DFT results

tetragonal Sr2InGa7 (space group P-4m2, no. 115), (1 1 2) face, top layer 2 Ga, then Sr2InGa3 by r2SCAN meta-GGA → surface relaxation Δz of the outer Ga atoms (relative to the slab center, outward positive) -0.12 Å
CrB2 (space group P63/mmc) by PBEsol+DMFT → highest long-lived on-site d-electron moment in the paramagnetic (PM) phase 0.168 μ_B, maximum short-time (τ = 0) d-shell moment 1.860 μ_B, quasiparticle mass enhancement 1/Z 1.219
antifluorite Li2Se, (1 1 1) face, top layer Li, then Se, from the bulk band edges by r2SCAN meta-GGA → E_vac − E_CBM 1.2 eV
trigonal Mn2PtSb6 (space group P-31m, no. 162) by r2SCAN meta-GGA → absolute local spin moment on Mn including SOC 3.38 μ_B
Ba2YInTe5 (space group Cmc21), holes by HSE06 with spin–orbit coupling → Seebeck coefficient α for a doping density of 1e+18/cm³ at 900 K 611 μV K⁻¹, Seebeck coefficient α for a doping density of 1e+19/cm³ at 900 K 420 μV K⁻¹, Seebeck coefficient α for a doping density of 1e+20/cm³ at 900 K 229 μV K⁻¹, Seebeck coefficient α for a doping density of 1e+21/cm³ at 900 K 70 μV K⁻¹
tetragonal KGaTe2 (space group I4/mcm, no. 140) by r2SCAN meta-GGA → calculated density 4.62 g/cm^3, energy above the convex hull of competing phases -41 meV atom⁻¹, cohesive energy 2.90 eV per atom
monoclinic Cs3FeO3 (space group P21/c, no. 14) by r2SCAN+U → energy above the convex hull 0.0 meV atom⁻¹, calculated density 5.00 g/cm^3
trigonal IrCu2Zn6 (space group P-3m1, no. 164) by r2SCAN meta-GGA → 450 nm reflectance 62 %, 550 nm reflectance 64 %, 633 nm reflectance 68 %, 650 nm reflectance 69 %